Calculated properties

Task: estimate the PET-MAD-S 1.6 (machine-learned potential) result for NbWCN in #123.
Answer: unit cell volume 42.77 Å³ and number of formula units Z 1

Task: estimate the r²SCAN+rVV10 result for V3S4 in #12.
Answer: cell volume V 229.0 Å³ and number of atoms in the cell 14

Task: estimate the LDA result for antiperovskite PbSr3O.
Answer: cell volume V (Z = 1) 129.1 Å³

Task: estimate the PET-OMAD-S (machine-learned potential) result for Zr2CN in #99.
Answer: unit cell volume 146.9 Å³ and number of formula units Z 3

Q: What does r2SCAN give for GaZnSc6 in #38?
A: The volume of the unit cell (16 atoms) is 354.2 Å³.

Task: estimate the PBEsol result for BC8 C.
Answer: unit cell volume 87.84 Å³ and number of atoms in the cell 16

Task: estimate the PET-OMAD-S (machine-learned potential) result for MoOS in Cmmm.
Answer: cell volume V (12 atoms) 167.9 Å³

Q: What does r2SCAN give for Nb3Cr in Fm-3m?
A: The volume of the unit cell is 259.9 Å³, the number of formula units Z is 4 and the volume per atom is 16.24 Å³.

Task: estimate the r2SCAN result for YSc2Ge6SbTe12 in C2/m.
Answer: unit cell volume 1342 Å³ and number of atoms in the cell 44

Q: What does PBEsol give for Ru2CuAl in Fm-3m?
A: The conventional cell volume (16 atoms) is 205.6 Å³.

Q: What does PBE give for NiMoSi in #216?
A: The unit cell volume (Z = 4) is 175.4 Å³ and the volume per atom is 14.62 Å³.

Task: estimate the revPBE result for SiI4 in #205 (remark: it relaxed far from the starting structure).
Answer: unit cell volume (Z = 8) 3836 Å³

Task: estimate the HSEsol result for Sn5S2I6 in #12.
Answer: volume of the unit cell 867.9 Å³, number of formula units Z 2 and volume per atom 33.38 Å³

Task: estimate the HSE06 result for Nb7Ru in Im-3m.
Answer: unit-cell volume (16 atoms) 273.1 Å³

Task: estimate the PBEsol result for Al2Mg3SiO8 in #8.
Answer: cell volume (28 atoms) 279.1 Å³ and volume per atom 9.969 Å³

Q: What does PET-MAD-S 1.6 (machine-learned potential) give for Nb3Au in Pm-3n?
A: The unit-cell volume is 142.6 Å³ and the number of formula units Z is 2.

Q: What does r2SCAN give for Pd3TaMg2 in #123?
A: The unit cell volume (6 atoms) is 94.43 Å³ and the volume per atom is 15.74 Å³.

Q: What does r2SCAN give for Lu4Sr3O9 in #155?
A: The unit-cell volume (hexagonal axes) is 734.9 Å³ and the number of atoms in the cell is 48.

Task: estimate the SevenNet-l3i5+D3(BJ) (machine-learned potential) result for ordered Ge0.5Si0.5O2 in #3.
Answer: cell volume V 236.5 Å³ and number of atoms in the cell 18

Task: estimate the r2SCAN result for ordered Ba0.75Sr0.25SnO3 in #47.
Answer: cell volume V (20 atoms) 279.0 Å³ and volume per atom 13.95 Å³

Task: estimate the r²SCAN+D3(BJ) result for In4Se3S in Cm.
Answer: conventional cell volume (16 atoms) 460.4 Å³ and volume per atom 28.78 Å³

Q: What does HSE06 give for LiPdBa2 in #160?
A: The unit cell volume (hexagonal axes) is 472.4 Å³ and the number of formula units Z is 3.

Q: What does r²SCAN+D4 give for Bi3AsTe6 in R3m?
A: The volume of the conventional unit cell (hexagonal axes) is 1006 Å³ and the number of atoms in the cell is 30.

Q: What does r²SCAN+rVV10 give for BaLi2SiSe4 in #121?
A: The volume of the unit cell (16 atoms) is 397.3 Å³.